Calculated properties

At the r²SCAN level, tetragonal ZrNbBi [I4/mmm, tetragonal] shows a field gradient Vzz (Zr) of -6.26 ×10²¹ V/m², a field gradient's asymmetry (Zr) of 0.00, a quadrupole coupling size (Zr) of 26.7 MHz, a highest NQR line (Zr) of 8.00 MHz, a field gradient Vzz (Nb) of -11.7 ×10²¹ V/m² and a field gradient's asymmetry (Nb) of 0.05.
At the r²SCAN level, rhombohedral Cu<sub>3</sub>VTeS<sub>3</sub> [R3m, rhombohedral] (at 300 K) shows a lattice thermal conductivity of 7.9 W/(m K), an isotopically pure lattice thermal conductivity of 8.1 W/(m K), a lattice thermal conductivity in 100 nm grains of 3.6 W/(m K), a lattice thermal diffusivity of 4.4 mm²/s, an isochoric heat capacity of 1.79 MJ/(m³ K) and a heat capacity weighted anharmonic linewidth percent of frequency of 1.6.
At the r2SCAN with HSE06 band edges level, fluorine incorporated on the oxygen sublattice (F<sub>O</sub>) in β-SnB<sub>4</sub>O<sub>7</sub> (site 2a at 0 0.77 0.34, in the growth that favours it most) shows a formation energy with Fermi level at valence band top (charge +1) of -0.83 eV, a formation energy with Fermi level at valence band top (charge 0) of 3.32 eV and a formation energy with Fermi level at valence band top (charge -1) of 8.11 eV.
At the HSE06 level, monoclinic CaEuFeSbO<sub>6</sub> [Pm, monoclinic] shows a sizes of the largest moments within atomic spheres (Eu) of 6.42 μB and a sizes of the largest moments within atomic spheres (Fe) of 4.05 μB.
According to r²SCAN, K3RbAg2Bi2 [Pm] has a volume of 36.8 Å³ per atom.
According to r2SCAN+U, monoclinic MnSO<sub>4</sub> [C2/c, monoclinic] has a magnetic moment of 0.00 μB per atom.
According to PBEsol, orthorhombic InGa<sub>2</sub>AlAs<sub>4</sub> [Amm2, orthorhombic] has a lowest optical phonon at the zone centre (negative if imaginary) of 44.70 cm⁻¹, a mean lattice thermal conductivity at 300 K of 18.61 W/(m K) and a mean lattice thermal conductivity at 300 K with a single isotope of each element of 18.74 W/(m K).
At the r2SCAN+rVV10 level, monoclinic SbAs<sub>2</sub>P [Pm, monoclinic] (at 300 K) shows a cubic forces at classical thermal displacements percent of harmonic of 18, a four phonon percent of heat carrying phonons scattering of 17 and a tunnelling percent of conductivity of 0.00.